{"compound": "MgZn2O3", "space_group": "I4/mmm", "system": "at 6 GPa", "method": "PET-MAD-S 1.6 (machine-learned potential)", "V/N [Å^3/atom]": 9}
{"compound": "Rb3TaTe2S2", "space_group": "Fmm2", "method": "r²SCAN+rVV10", "average Bader volume of Rb [Å³]": 30.3, "average Bader volume of Ta [Å³]": 16.8, "average Bader volume of Te [Å³]": 55.4, "average Bader volume of S [Å³]": 40.6}
{"compound": "PbMgOsO6", "space_group": "P312", "system": "189Os Mössbauer spectrum", "method": "r²SCAN", "osmium isomer shift δ_IS (rel. to Ir-189 source) [mm/s]": -2.43}
{"compound": "amorphous Hf45Mg39Zr16 oxynitride with 7% N", "method": "r²SCAN+rVV10", "remark": "a learned potential made the glass; this method failed its lab check; its conductivities tend to be low", "κ_AF at 300 K [W m-1 K-1]": 0.866, "thermal diffusivity (300 K) [mm²/s]": 0.339}
{"compound": "tetragonal Ba2OTe(001) covered by hexagonal PdTe(0001)", "method": "r²SCAN+rVV10", "shortest film–substrate distance [Å]": 2.66, "interfacial dipole [eV]": 1.70}
{"compound": "In4GaAs3Sb2", "space_group": "Cm", "method": "N12-SX", "computed E_g (direct) [eV]": 0.182}
{"compound": "MnRhPtCu", "space_group": "F-43m", "method": "r²SCAN+SOC", "magnetocrystalline anisotropy K [MJ/m³]": 5.86, "magnetic anisotropy energy (MAE) [meV per magnetic atom]": 2.0}
{"compound": "LiSi2N3", "space_group": "Cmc2_1", "method": "r²SCAN", "frequency of the strongest Raman-active phonon [cm⁻¹]": 355, "percentage contribution of the strongest mode to the total integrated Raman intensity": 47, "absolute Raman efficiency of the dominant peak [×10⁻⁹ per cm per sr]": 65, "summed Raman efficiency ΣS_i (all peaks) [×10⁻⁹ per cm per sr]": 140, "isotropic average of the electronic dielectric tensor": 4.02}
{"compound": "CaMgSn2", "space_group": "P4/mmm", "method": "r²SCAN", "density of states at the Fermi level with spin-orbit coupling [per eV per atom]": 0.39}
{"compound": "cubic cesium tin bromide", "space_group": "Pm-3m", "system": "holes", "method": "r²SCAN+SOC", "remark": "The undoped crystal's own electrons and holes change the coefficient by 10 μV/K or more up to 10¹⁸ per cm³ at 600 K and up to 10¹⁸ at 900 K, and the second set's often at heavier doping and lower temperature too. Those values hang on the gap, and on giving electrons and holes the same relaxation time. r2SCAN usually makes a gap too narrow. HSE06 gives these bands a gap of 0.34 eV", "Seebeck coefficient at 300 K and a carrier concentration of 1e+18 cm⁻³ [μV K⁻¹]": 111, "Seebeck coefficient at 300 K and a carrier concentration of 1e+19 cm⁻³ [μV K⁻¹]": 44}
{"compound": "γ-cadmium hydroxide", "method": "r²SCAN", "elastic stiffness constant C44 [GPa]": 22.2, "elastic stiffness constant C55 [GPa]": 28.9, "elastic stiffness constant C66 [GPa]": 23.3, "elastic stiffness constant C15 [GPa]": 4.5, "elastic stiffness constant C25 [GPa]": 1.2, "elastic stiffness constant C35 [GPa]": -12.3}
{"compound": "CaCuZn2", "space_group": "R3m", "method": "r²SCAN", "unscreened free-carrier plasma energy ħω_p [eV]": 6.55, "unscreened plasma energy (minimum over polarisation directions) [eV]": 4.21, "lowest plasmon excitation energy [eV]": 3.30, "photon-energy span of the clear window above the plasmon [eV]": 0.00, "localized surface plasmon resonance quality factor −ε_1/ε_2 at 633 nm": 1.3, "solar absorptance α_s (opaque) [%]": 27}
{"compound": "RuSbO4", "space_group": "I4_1md", "method": "r²SCAN", "maximum local magnetic moment [Bohr magnetons]": 0.56, "net magnetization [T]": 0.00, "magnetic energy difference ΔE = E_other − E_FM (lowest-energy other order) [meV per magnetic atom]": -13}
{"compound": "Mg4TiN4", "space_group": "P-1", "method": "r²SCAN", "V/N [Å^3/atom]": 12}
{"compound": "VC10N2H8F3", "space_group": "I222", "method": "r²SCAN+rVV10 and HSE06", "remark": "signs depend on the cell's orientation", "piezoelectric stress coefficient e14 [C/m2]": 0.14, "piezoelectric stress coefficient e25 [C/m2]": -0.02, "piezoelectric stress coefficient e36 [C/m2]": -0.01}
{"compound": "Sr2In3", "space_group": "Fdd2", "method": "r²SCAN", "reflectivity at 450 nm [%]": 50, "reflectivity at 550 nm [%]": 64, "reflectivity at 633 nm [%]": 66, "reflectivity at 650 nm [%]": 66}
{"compound": "Zn3BeSe4", "space_group": "I-42m", "method": "r²SCAN+rVV10", "B_0 [GPa]": 71}
{"compound": "SrRhSb", "space_group": "Pnma", "method": "r²SCAN", "Rh–Sb nearest-neighbor distance [Å]": 2.72, "Sr–Rh nearest-neighbor distance [Å]": 3.18}
{"compound": "LuCoIr2B2", "space_group": "Cmmm", "system": "193Ir Mössbauer spectrum", "method": "r²SCAN", "isomer shift (IS) at the Ir site relative to Ir metal [mm/s]": 0.20}
{"compound": "SrCa4Se5", "space_group": "C2/m", "method": "HSE", "computed minimum vertical gap between the valence and conduction bands [eV]": 3.56, "computed E_g (with SOC) [eV]": 2.83, "computed minimum direct band gap with spin-orbit coupling [eV]": 3.44}
{"compound": "V3Ni10Zn", "space_group": "C2/m", "method": "HSE", "computed band gap [eV]": 0.0}
{"compound": "Sc2Cu2Ga", "space_group": "P4/mbm", "method": "r²SCAN", "ε_1 at 633 nm": -2.3, "absorptive part ε_2 of the complex permittivity for 633 nm light": 18}
{"compound": "NaTl2CrF6", "space_group": "Fm-3m", "system": "at 300 K", "method": "r²SCAN+U", "lattice thermal conductivity (k_L) [W m-1 K-1]": 0.96, "phonon thermal conductivity of the isotopically pure crystal [W m-1 K-1]": 0.96, "lattice thermal conductivity at a grain size of 100 nm [W m-1 K-1]": 0.83, "lattice heat diffusivity [mm²/s]": 0.39, "C_V/V [MJ/(m³ K)]": 2.46, "heat-capacity-weighted anharmonic linewidth (% of frequency)": 7.6}
{"compound": "RbCaH2F", "space_group": "P4/mmm", "system": "-0.8% uniaxial strain along [100]", "method": "N12", "lowest zone-centre optic mode frequency (negative when imaginary) [cm⁻¹]": 67.53, "average high-frequency dielectric constant": 2.752, "n_∞ (orientational average)": 1.659}
{"compound": "CaAgIn5", "space_group": "P4/mmm", "method": "r²SCAN", "ε_2^inter(3 eV)": 9.9, "ε_2^inter(5 eV)": 3.2}
{"compound": "wurtzite aluminum nitride", "system": "calcium-vacancy pair (Ca_Al–Vac_Al)", "method": "HSE", "remark": "Ca_Al–v_Al(-4) may not be converged; Ca_Al–v_Al can rearrange into a lower defect; v_Al can rearrange into a lower defect", "complex binding energy (positive means attraction) for Ca_Al^-1 + Vac_Al^-3 → (Ca_Al–Vac_Al)^-4 [eV]": -0.68}
{"compound": "In2TeSe", "space_group": "Cm", "system": "+2% uniaxial strain along [010]", "method": "rVV10", "remark": "doubtful: it relaxed to a cell whose proportions differ from the given one's by over 8%", "lowest zone-centre optic mode frequency (negative when imaginary) [cm⁻¹]": 47.02}
{"compound": "MnTiF6·6H2O", "space_group": "R-3", "method": "r²SCAN+SOC", "spin-only magnetisation [T]": 0.22}
{"compound": "CaNbRh", "space_group": "P4/nmm", "method": "r²SCAN+rVV10", "wavelength of the reflectance dip [nm]": 700, "reflectivity at the dip [%]": 54}
{"compound": "yttrium tantalate", "space_group": "P2_1/c", "method": "r²SCAN", "dE_g/dP [meV/GPa]": 1.4, "computed bandgap volume deformation potential α_V [eV]": -0.21, "bulk modulus under hydrostatic loading [GPa]": 146}
{"compound": "HfTi2Pt4Sb4 (101) surface", "space_group": "I-42m", "system": "terminated by half a plane of Sb, with Pt beneath", "method": "r²SCAN", "surface energy σ [J m-2]": 1.4}
{"compound": "Y3CuGeS7", "space_group": "P6_3", "system": "zirconium-on-yttrium substitution", "method": "r²SCAN with HSE06 band edges", "spectral width of the emission at T = 300 K (h⁺ capture, initial q = 0) [eV]": 0.31}